| formula | symmetry | functional | remark | result |
|---|---|---|---|---|
| RuPt4Ni3 | I4/mmm | PBEsol | another spin order may be lower | net magnetic moment 2.35 μB/formula unit |
| Mn2C | I4/mcm | r²SCAN | another spin order may be lower | total magnetic moment per formula unit 5.12 μB |
| Co3Ni5 | Pmm2 | WC | - | total magnetic moment per formula unit 8.25 μB |
| Tl2MnPdCl6 | P4/mbm | r2SCAN+U | - | total spin moment 0.00 μB per formula unit |
| Co2B | Pnma | r²SCAN | - | total spin moment per formula unit 2.15 μB |
| Hf2CuAl3 | R-3m | r²SCAN | the magnetic order is undecided | magnetic moment 0.61 μB per formula unit |
| NiAs-type MnO | P63/mmc | PBE | - | total magnetic moment 0.00 μB/formula unit |
| Cu4CoSnSiS7 | P1 | PBEsol | not the ground state | net magnetic moment 2.97 μB per formula unit |
| Rb3AgAu3 | Imm2 | r2SCAN+rVV10 | - | net moment per formula unit 0.00 μB |
| Ca2V2O7(O2) | C2/c | r²SCAN | - | total magnetic moment 0.00 μB/formula unit |
| C14H8Cu2N14 | P21/c | r2SCAN+rVV10 | - | total magnetic moment 0.00 μB/formula unit |
| K2LiBaCl5 | I4/mcm | PBE | - | total magnetic moment 0.00 μB/formula unit |
| CaLaAlO4 | I4mm | HSEsol | - | magnetic moment 0.00 μB per formula unit |
| AlP2O6NH3F | P3 | r²SCAN | - | total spin moment 0.00 μB/formula unit |
| La5ZnSn3 | P63/mcm | r²SCAN | - | total spin moment 2.47 μB per formula unit |
| Na2AgTaO4 | P2/c | r²SCAN | - | magnetic moment 0.00 μB/formula unit |